Compound; Symmetry; Method; r2SCAN high-frequency relative permittivity
CaSb2F12; R-3; r²SCAN; 2.07
KTaF6 (potassium hexafluorotantalate); Cmme; r²SCAN; 2.23
Ba3ZnON2; P4/mmm; r²SCAN; 5.85
KTl2BiCl6; R-3; r²SCAN; 3.31
barium gold selenide (BaAu2Se2); C2/m; r²SCAN; 8.51
Li3LuO3; Pm-3m; r²SCAN; 3.30
KBa3SnSb; Pmc21; r²SCAN; 10.79
Hg2WO4 (mercurous tungstate); C2/c; r²SCAN; 5.66